First-principles data

When the Sn 3d core level of Pb3SnTe4 (space group P4/mmm) (reference: white tin, in space group 141) is calculated with r2SCAN, the BE relative to the VBM is 485.70 eV, the core-electron binding energy shift (ΔCEBE) is 0.80 eV, the initial-state shift is 0.30 eV and the final-state relaxation component of ΔBE is 0.49 eV.
When Ge 3d core electrons in alpha-quartz germanium(IV) oxide (space group P3$_{1}$21) (reference: germanium, in space group 227) is calculated with r2SCAN, the BE relative to the VBM is 28.38 eV, the core-electron binding energy shift (ΔCEBE) is -0.98 eV, the initial-state shift is -2.37 eV and the final-state relaxation component of ΔBE is 1.39 eV.
We ran HSE06 on Ba 3d5/2 core electrons in BaCu$_{2}$Si$_{2}$O$_{7}$ (space group Pnma) and found that its BE relative to the VBM is 773.88 eV.
When the C 1s core level of C2H3O7PU (space group P21/c) (reference: graphite, in space group 194) is calculated with r2SCAN, the BE relative to the VBM is 284.45 eV, the core-electron binding energy shift (ΔCEBE) is 0.05 eV, the initial-state shift is -1.54 eV and the final-state relaxation component of ΔBE is 1.58 eV.
We ran r2SCAN on Sr 3d core electrons in SrAl$_{12}$O$_{19}$ (strontium dodecaaluminate) (space group P6$_{3}$/mmc) (reference: strontium, in space group 225) and found that its BE relative to the VBM is 131.26 eV, its core-electron binding energy shift (ΔCEBE) is -2.94 eV, its initial-state shift is -4.87 eV and its final-state relaxation component of ΔBE is 1.93 eV.
When Te 3d core electrons in hexagonal GST-124 (space group R$\bar{3}$m) (reference: NiTe2, in space group 164) is calculated with r2SCAN, the BE relative to the VBM is 572.59 eV, the core-electron binding energy shift (ΔCEBE) is -0.03 eV, the initial-state shift is -0.30 eV and the final-state relaxation component of ΔBE is 0.27 eV.
When Te 3d core electrons in BiSb$_{3}$Te$_{6}$ (space group R$\bar{3}$m) (reference: NiTe2, in space group 164) is calculated with r2SCAN, the BE relative to the VBM is 572.43 eV, the core-electron binding energy shift (ΔCEBE) is -0.19 eV, the initial-state shift is -0.45 eV and the final-state relaxation component of ΔBE is 0.26 eV.
When Nb 3d core electrons in Nb$_{2}$P$_{4}$O$_{15}$ (space group P2$_{1}$) (reference: niobium, in space group 229) is calculated with r2SCAN, the BE relative to the VBM is 204.88 eV, the core-electron binding energy shift (ΔCEBE) is 2.58 eV, the initial-state shift is 0.03 eV and the final-state relaxation component of ΔBE is 2.55 eV.
When La 3d5/2 core electrons in LaTa$_{7}$O$_{19}$ (lanthanum heptatantalate) (space group P$\bar{6}$c2) is calculated with HSE06, the BE relative to the VBM is 827.09 eV.
We ran HSE06 on the Mg 2p3/2 core level of corundum-type Mg4Ta2O9 (space group P-3c1) and found that its BE relative to the VBM is 46.64 eV.
When the Ba 3d5/2 core level of BaLa2O4 (space group Pnma) is calculated with HSE06, the BE relative to the VBM is 773.57 eV.
We ran HSE06 on O 1s core electrons in Sr$_{2}$Ta$_{2}$O$_{7}$ (strontium pyrotantalate) (space group Cmcm) and found that its BE relative to the VBM is 526.62 eV.
We ran r2SCAN on the Zn 2p core level of CsCeZnS3 (space group Cmcm) (reference: zinc, in space group 194) and found that its BE relative to the VBM is 1023.22 eV, its core-electron binding energy shift (ΔCEBE) is 1.42 eV, its initial-state shift is 0.23 eV and its final-state relaxation component of ΔBE is 1.19 eV.
We ran r2SCAN on O 1s core electrons in BiInO$_{3}$ (bismuth indate) (space group Pnma) (reference: IrO2, in space group 136) and found that its BE relative to the VBM is 528.23 eV, its core-electron binding energy shift (ΔCEBE) is -1.77 eV, its initial-state shift is -2.64 eV and its final-state relaxation component of ΔBE is 0.87 eV.
We ran r2SCAN on O 1s core electrons in Sr$_{2}$Ti$_{3}$O$_{8}$ (space group C2/m) (reference: IrO2, in space group 136) and found that its BE relative to the VBM is 527.55 eV, its core-electron binding energy shift (ΔCEBE) is -2.45 eV, its initial-state shift is -3.74 eV and its final-state relaxation component of ΔBE is 1.29 eV.
We ran HSE06 on N 1s core electrons in Ca$_{4}$AsNTe (space group Cmcm) and found that its BE relative to the VBM is 393.80 eV.
When Ba 3d core electrons in BaYCuSe$_{3}$ (space group Cmcm) (reference: barium, in space group 229) is calculated with r2SCAN, the BE relative to the VBM is 780.09 eV, the core-electron binding energy shift (ΔCEBE) is -0.41 eV, the initial-state shift is -1.66 eV and the final-state relaxation component of ΔBE is 1.25 eV.
We ran HSE06 on O 1s core electrons in GaAlO$_{3}$ (space group R32) and found that its BE relative to the VBM is 526.99 eV.
When the Al 2p core level of MgAl2O4 spinel (space group Fd-3m) (reference: aluminium, in space group 225) is calculated with r2SCAN, the BE relative to the VBM is 71.56 eV, the core-electron binding energy shift (ΔCEBE) is -1.14 eV, the initial-state shift is -3.65 eV and the final-state relaxation component of ΔBE is 2.51 eV.
When O 1s core electrons in lanthanum iron oxide perovskite (space group Pnma) is calculated with r2SCAN+U, the BE relative to the VBM is 528.07 eV.
We ran HSE06 on Ti 2p3/2 core electrons in pre-perovskite lead(II) titanate and found that its BE relative to the VBM is 455.41 eV.
When Ba 3d5/2 core electrons in Ba$_{3}$WO$_{6}$ (tribarium tungstate) (space group Fm$\bar{3}$m) is calculated with HSE06, the BE relative to the VBM is 773.79 eV.
We ran HSE06 on Zn 2p3/2 core electrons in Ba$_{2}$ZnO$_{3}$ (space group C2/c) and found that its BE relative to the VBM is 1016.41 eV.
When Hg 4f core electrons in ordered Hg$_{0.25}$Cd$_{0.75}$Te (space group P$\bar{4}$3m) (reference: mercury, in space group 166) is calculated with r2SCAN, the BE relative to the VBM is 99.72 eV, the core-electron binding energy shift (ΔCEBE) is -0.18 eV, the initial-state shift is -0.69 eV and the final-state relaxation component of ΔBE is 0.51 eV.
When V 2p core electrons in Ni$_{3}$V$_{2}$O$_{8}$ (nickel orthovanadate) (space group Cmce) (reference: vanadium, in space group 229) is calculated with r2SCAN, the BE relative to the VBM is 514.55 eV, the core-electron binding energy shift (ΔCEBE) is 2.45 eV, the initial-state shift is 1.10 eV and the final-state relaxation component of ΔBE is 1.36 eV.
We ran HSE06 on O 1s core electrons in ordered In$_{1.5}$Ga$_{0.5}$O$_{3}$ (space group Ia$\bar{3}$) and found that its BE relative to the VBM is 526.57 eV.
We ran r2SCAN on the Y 3d core level of rock-salt YN (space group Fm-3m) (reference: yttrium, in space group 194) and found that its BE relative to the VBM is 154.97 eV, its core-electron binding energy shift (ΔCEBE) is -0.83 eV, its initial-state shift is -2.29 eV and its final-state relaxation component of ΔBE is 1.45 eV.
When Se 3d5/2 core electrons in cinnabar-type mercury(II) selenide (space group P3$_{2}$21) is calculated with HSE06, the BE relative to the VBM is 52.55 eV.
When Sn 3d5/2 core electrons in SrCu$_{3}$Sn$_{4}$O$_{12}$ (space group Im$\bar{3}$) is calculated with HSE06, the BE relative to the VBM is 481.26 eV.
We ran r2SCAN on Ga 2p core electrons in Ga$_{3}$BN$_{4}$ (space group Cm) (reference: gallium, in space group 64) and found that its BE relative to the VBM is 1115.84 eV, its core-electron binding energy shift (ΔCEBE) is -0.56 eV, its initial-state shift is -2.00 eV and its final-state relaxation component of ΔBE is 1.44 eV.
We ran HSE06 on the Sb 3d5/2 core level of Ga8SbAs7 (space group F-43m) and found that its BE relative to the VBM is 524.58 eV.
When the O 1s core level of Ca4Al6O13 (space group I-43m) is calculated with HSE06, the BE relative to the VBM is 526.62 eV.